{"formula": "MgCu3P2", "sg": "C2/m", "xc": "DFT-r2SCAN", "bare plasma frequency ωpl [eV]": 3.16, "Fermi-surface rms average of vF [×10⁵ m/s]": 5.08, "resistivity–mean free path product (ρλ) [×10⁻¹⁶ Ω m²]": 27.3, "plasma frequency along the direction where it is lowest [eV]": 2.87, "largest principal value of ωp [eV]": 3.52, "ρλ along the most favorable axis [×10⁻¹⁶ Ω m²]": 24.2}
{"formula": "LaNiZnAl", "sg": "R3m", "xc": "DFT-r2SCAN", "bare plasma frequency ωpl [eV]": 3.91, "Fermi-surface rms average of vF [×10⁵ m/s]": 3.74, "resistivity–mean free path product (ρλ) [×10⁻¹⁶ Ω m²]": 14.6, "plasma frequency along the direction where it is lowest [eV]": 3.02, "largest principal value of ωp [eV]": 4.28, "ρλ along the most favorable axis [×10⁻¹⁶ Ω m²]": 13.4}
{"formula": "Ti3Ta4Nb4", "sg": "C2/m", "xc": "DFT-r2SCAN", "bare plasma frequency ωpl [eV]": 4.59, "Fermi-surface rms average of vF [×10⁵ m/s]": 3.08, "resistivity–mean free path product (ρλ) [×10⁻¹⁶ Ω m²]": 7.92, "plasma frequency along the direction where it is lowest [eV]": 4.04, "largest principal value of ωp [eV]": 5.26, "ρλ along the most favorable axis [×10⁻¹⁶ Ω m²]": 6.24}
{"formula": "Eu2AuGe3", "sg": "Fmmm", "xc": "DFT-r2SCAN", "bare plasma frequency ωpl [eV]": 1.92, "Fermi-surface rms average of vF [×10⁵ m/s]": 2.87, "resistivity–mean free path product (ρλ) [×10⁻¹⁶ Ω m²]": 42.6, "plasma frequency along the direction where it is lowest [eV]": 1.45, "largest principal value of ωp [eV]": 2.26, "ρλ along the most favorable axis [×10⁻¹⁶ Ω m²]": 33.3}
{"formula": "PaOTe", "sg": "P4/nmm", "xc": "r2SCAN+rVV10", "bare plasma frequency ωpl [eV]": 1.04, "Fermi-surface rms average of vF [×10⁵ m/s]": 1.62, "resistivity–mean free path product (ρλ) [×10⁻¹⁶ Ω m²]": 78.9, "plasma frequency along the direction where it is lowest [eV]": 0.85, "largest principal value of ωp [eV]": 1.12, "ρλ along the most favorable axis [×10⁻¹⁶ Ω m²]": 68.8}
{"formula": "MoNi4", "sg": "I4/m", "xc": "DFT-r2SCAN", "bare plasma frequency ωpl [eV]": 3.24, "Fermi-surface rms average of vF [×10⁵ m/s]": 2.00, "resistivity–mean free path product (ρλ) [×10⁻¹⁶ Ω m²]": 11.0, "plasma frequency along the direction where it is lowest [eV]": 2.94, "largest principal value of ωp [eV]": 3.77, "ρλ along the most favorable axis [×10⁻¹⁶ Ω m²]": 8.86}
{"formula": "Zr4NiCu", "sg": "I422", "xc": "DFT-r2SCAN", "bare plasma frequency ωpl [eV]": 3.26, "Fermi-surface rms average of vF [×10⁵ m/s]": 2.86, "resistivity–mean free path product (ρλ) [×10⁻¹⁶ Ω m²]": 14.1, "plasma frequency along the direction where it is lowest [eV]": 3.04, "largest principal value of ωp [eV]": 3.66, "ρλ along the most favorable axis [×10⁻¹⁶ Ω m²]": 11.1}
{"formula": "CaIr4In2Sn4", "sg": "I-42m", "xc": "DFT-r2SCAN", "bare plasma frequency ωpl [eV]": 0.37, "Fermi-surface rms average of vF [×10⁵ m/s]": 1.60, "resistivity–mean free path product (ρλ) [×10⁻¹⁶ Ω m²]": 666, "plasma frequency along the direction where it is lowest [eV]": 0.34, "largest principal value of ωp [eV]": 0.40, "ρλ along the most favorable axis [×10⁻¹⁶ Ω m²]": 494}
{"formula": "YPt5Al2", "sg": "I4/mmm", "xc": "DFT-r2SCAN", "bare plasma frequency ωpl [eV]": 4.18, "Fermi-surface rms average of vF [×10⁵ m/s]": 7.35, "resistivity–mean free path product (ρλ) [×10⁻¹⁶ Ω m²]": 23.2, "plasma frequency along the direction where it is lowest [eV]": 4.13, "largest principal value of ωp [eV]": 4.27, "ρλ along the most favorable axis [×10⁻¹⁶ Ω m²]": 21.9}
{"formula": "Pd6AuIn", "sg": "P-6m2", "xc": "DFT-r2SCAN", "bare plasma frequency ωpl [eV]": 4.46, "Fermi-surface rms average of vF [×10⁵ m/s]": 3.22, "resistivity–mean free path product (ρλ) [×10⁻¹⁶ Ω m²]": 9.95, "plasma frequency along the direction where it is lowest [eV]": 3.78, "largest principal value of ωp [eV]": 4.76, "ρλ along the most favorable axis [×10⁻¹⁶ Ω m²]": 9.44}
{"formula": "NiRuIr3", "sg": "P21/m", "xc": "DFT-r2SCAN", "bare plasma frequency ωpl [eV]": 3.99, "Fermi-surface rms average of vF [×10⁵ m/s]": 2.60, "resistivity–mean free path product (ρλ) [×10⁻¹⁶ Ω m²]": 9.06, "plasma frequency along the direction where it is lowest [eV]": 3.45, "largest principal value of ωp [eV]": 4.72, "ρλ along the most favorable axis [×10⁻¹⁶ Ω m²]": 6.38}
{"formula": "NiPdSi2", "sg": "P21/m", "xc": "DFT-r2SCAN", "bare plasma frequency ωpl [eV]": 5.18, "Fermi-surface rms average of vF [×10⁵ m/s]": 6.72, "resistivity–mean free path product (ρλ) [×10⁻¹⁶ Ω m²]": 13.2, "plasma frequency along the direction where it is lowest [eV]": 4.87, "largest principal value of ωp [eV]": 5.35, "ρλ along the most favorable axis [×10⁻¹⁶ Ω m²]": 11.7}
{"formula": "CaCu4Ge2", "sg": "R-3m", "xc": "DFT-r2SCAN", "bare plasma frequency ωpl [eV]": 5.33, "Fermi-surface rms average of vF [×10⁵ m/s]": 7.97, "resistivity–mean free path product (ρλ) [×10⁻¹⁶ Ω m²]": 14.0, "plasma frequency along the direction where it is lowest [eV]": 2.43, "largest principal value of ωp [eV]": 6.30, "ρλ along the most favorable axis [×10⁻¹⁶ Ω m²]": 10.2}
{"formula": "MgGa2", "sg": "P63/mmc", "xc": "DFT-r2SCAN", "bare plasma frequency ωpl [eV]": 5.01, "Fermi-surface rms average of vF [×10⁵ m/s]": 8.71, "resistivity–mean free path product (ρλ) [×10⁻¹⁶ Ω m²]": 17.7, "plasma frequency along the direction where it is lowest [eV]": 4.29, "largest principal value of ωp [eV]": 5.33, "ρλ along the most favorable axis [×10⁻¹⁶ Ω m²]": 15.7}
{"formula": "perovskite-type SmRh3B", "xc": "DFT-r2SCAN", "bare plasma frequency ωpl [eV]": 3.65, "Fermi-surface rms average of vF [×10⁵ m/s]": 3.65, "resistivity–mean free path product (ρλ) [×10⁻¹⁶ Ω m²]": 15.8, "transport spin polarization Pt [%]": -32}
{"formula": "MgPtGa", "sg": "P63/mmc", "xc": "DFT-r2SCAN", "bare plasma frequency ωpl [eV]": 7.21, "Fermi-surface rms average of vF [×10⁵ m/s]": 10.4, "resistivity–mean free path product (ρλ) [×10⁻¹⁶ Ω m²]": 10.2, "plasma frequency along the direction where it is lowest [eV]": 6.48, "largest principal value of ωp [eV]": 7.54, "ρλ along the most favorable axis [×10⁻¹⁶ Ω m²]": 9.35}
{"formula": "Sr3Bi2O", "sg": "Pbam", "xc": "r2SCAN+rVV10", "bare plasma frequency ωpl [eV]": 0.42, "Fermi-surface rms average of vF [×10⁵ m/s]": 2.11, "resistivity–mean free path product (ρλ) [×10⁻¹⁶ Ω m²]": 636, "plasma frequency along the direction where it is lowest [eV]": 0.32, "largest principal value of ωp [eV]": 0.49, "ρλ along the most favorable axis [×10⁻¹⁶ Ω m²]": 526}
{"formula": "La4BiTe2S", "sg": "P2/m", "xc": "r2SCAN+rVV10", "bare plasma frequency ωpl [eV]": 2.72, "Fermi-surface rms average of vF [×10⁵ m/s]": 4.30, "resistivity–mean free path product (ρλ) [×10⁻¹⁶ Ω m²]": 30.3, "plasma frequency along the direction where it is lowest [eV]": 2.36, "largest principal value of ωp [eV]": 2.91, "ρλ along the most favorable axis [×10⁻¹⁶ Ω m²]": 26.5}
{"formula": "Ag7In2Ga2", "sg": "C2/m", "xc": "DFT-r2SCAN", "bare plasma frequency ωpl [eV]": 5.65, "Fermi-surface rms average of vF [×10⁵ m/s]": 8.73, "resistivity–mean free path product (ρλ) [×10⁻¹⁶ Ω m²]": 14.3, "plasma frequency along the direction where it is lowest [eV]": 5.25, "largest principal value of ωp [eV]": 5.96, "ρλ along the most favorable axis [×10⁻¹⁶ Ω m²]": 13.1}
{"formula": "RuZn2Si", "sg": "P63/mmc", "xc": "DFT-r2SCAN", "bare plasma frequency ωpl [eV]": 5.36, "Fermi-surface rms average of vF [×10⁵ m/s]": 6.61, "resistivity–mean free path product (ρλ) [×10⁻¹⁶ Ω m²]": 13.2, "plasma frequency along the direction where it is lowest [eV]": 3.52, "largest principal value of ωp [eV]": 6.08, "ρλ along the most favorable axis [×10⁻¹⁶ Ω m²]": 10.9}
{"formula": "RhPt2Zn6", "sg": "C2/m", "xc": "DFT-r2SCAN", "bare plasma frequency ωpl [eV]": 6.11, "Fermi-surface rms average of vF [×10⁵ m/s]": 9.38, "resistivity–mean free path product (ρλ) [×10⁻¹⁶ Ω m²]": 12.6, "plasma frequency along the direction where it is lowest [eV]": 4.88, "largest principal value of ωp [eV]": 7.38, "ρλ along the most favorable axis [×10⁻¹⁶ Ω m²]": 8.80}
{"formula": "Sc2ZrNi4Ge2Si2", "sg": "Immm", "xc": "DFT-r2SCAN", "bare plasma frequency ωpl [eV]": 2.77, "Fermi-surface rms average of vF [×10⁵ m/s]": 3.00, "resistivity–mean free path product (ρλ) [×10⁻¹⁶ Ω m²]": 21.8, "plasma frequency along the direction where it is lowest [eV]": 2.31, "largest principal value of ωp [eV]": 3.51, "ρλ along the most favorable axis [×10⁻¹⁶ Ω m²]": 16.1}
{"formula": "BaIrGa3", "sg": "Pm-3m", "xc": "DFT-r2SCAN", "bare plasma frequency ωpl [eV]": 2.36, "Fermi-surface rms average of vF [×10⁵ m/s]": 4.19, "resistivity–mean free path product (ρλ) [×10⁻¹⁶ Ω m²]": 40.0}
{"formula": "Na5CeO4", "sg": "C2/m", "xc": "r2SCAN+U", "bare plasma frequency ωpl [eV]": 1.55, "Fermi-surface rms average of vF [×10⁵ m/s]": 4.44, "resistivity–mean free path product (ρλ) [×10⁻¹⁶ Ω m²]": 91.3, "plasma frequency along the direction where it is lowest [eV]": 0.25, "largest principal value of ωp [eV]": 2.61, "ρλ along the most favorable axis [×10⁻¹⁶ Ω m²]": 32.1}
{"formula": "Sr3Ni6Si2P4", "sg": "Immm", "xc": "DFT-r2SCAN", "bare plasma frequency ωpl [eV]": 3.58, "Fermi-surface rms average of vF [×10⁵ m/s]": 3.85, "resistivity–mean free path product (ρλ) [×10⁻¹⁶ Ω m²]": 15.4, "plasma frequency along the direction where it is lowest [eV]": 2.68, "largest principal value of ωp [eV]": 4.74, "ρλ along the most favorable axis [×10⁻¹⁶ Ω m²]": 8.99}
{"formula": "La2Mg4IrPt", "sg": "Amm2", "xc": "DFT-r2SCAN", "bare plasma frequency ωpl [eV]": 3.05, "Fermi-surface rms average of vF [×10⁵ m/s]": 3.74, "resistivity–mean free path product (ρλ) [×10⁻¹⁶ Ω m²]": 21.8, "plasma frequency along the direction where it is lowest [eV]": 2.17, "largest principal value of ωp [eV]": 3.75, "ρλ along the most favorable axis [×10⁻¹⁶ Ω m²]": 15.4}
{"formula": "Nb5Si", "sg": "Cmmm", "xc": "DFT-r2SCAN", "bare plasma frequency ωpl [eV]": 3.65, "Fermi-surface rms average of vF [×10⁵ m/s]": 3.49, "resistivity–mean free path product (ρλ) [×10⁻¹⁶ Ω m²]": 14.2, "plasma frequency along the direction where it is lowest [eV]": 3.32, "largest principal value of ωp [eV]": 4.22, "ρλ along the most favorable axis [×10⁻¹⁶ Ω m²]": 11.2}
{"formula": "CaPd2Al9", "sg": "I41/amd", "xc": "DFT-r2SCAN", "bare plasma frequency ωpl [eV]": 3.36, "Fermi-surface rms average of vF [×10⁵ m/s]": 4.42, "resistivity–mean free path product (ρλ) [×10⁻¹⁶ Ω m²]": 21.5, "plasma frequency along the direction where it is lowest [eV]": 2.83, "largest principal value of ωp [eV]": 4.23, "ρλ along the most favorable axis [×10⁻¹⁶ Ω m²]": 14.9}
{"formula": "Sr2Ni7", "sg": "R-3m", "xc": "DFT-r2SCAN", "bare plasma frequency ωpl [eV]": 2.76, "Fermi-surface rms average of vF [×10⁵ m/s]": 2.44, "resistivity–mean free path product (ρλ) [×10⁻¹⁶ Ω m²]": 18.5, "plasma frequency along the direction where it is lowest [eV]": 2.12, "largest principal value of ωp [eV]": 3.03, "ρλ along the most favorable axis [×10⁻¹⁶ Ω m²]": 16.3}
{"formula": "LaNiRhAs2", "sg": "P4/nmm", "xc": "DFT-r2SCAN", "bare plasma frequency ωpl [eV]": 2.51, "Fermi-surface rms average of vF [×10⁵ m/s]": 4.10, "resistivity–mean free path product (ρλ) [×10⁻¹⁶ Ω m²]": 37.3, "plasma frequency along the direction where it is lowest [eV]": 2.40, "largest principal value of ωp [eV]": 2.56, "ρλ along the most favorable axis [×10⁻¹⁶ Ω m²]": 33.7}
{"formula": "EuPt2Si2", "sg": "P4/nmm", "xc": "DFT-r2SCAN", "bare plasma frequency ωpl [eV]": 3.66, "Fermi-surface rms average of vF [×10⁵ m/s]": 3.77, "resistivity–mean free path product (ρλ) [×10⁻¹⁶ Ω m²]": 15.3, "plasma frequency along the direction where it is lowest [eV]": 2.14, "largest principal value of ωp [eV]": 4.22, "ρλ along the most favorable axis [×10⁻¹⁶ Ω m²]": 12.1}
{"formula": "Ti2GeSi", "sg": "Amm2", "xc": "DFT-r2SCAN", "bare plasma frequency ωpl [eV]": 2.59, "Fermi-surface rms average of vF [×10⁵ m/s]": 3.65, "resistivity–mean free path product (ρλ) [×10⁻¹⁶ Ω m²]": 28.5, "plasma frequency along the direction where it is lowest [eV]": 2.47, "largest principal value of ωp [eV]": 2.80, "ρλ along the most favorable axis [×10⁻¹⁶ Ω m²]": 25.3}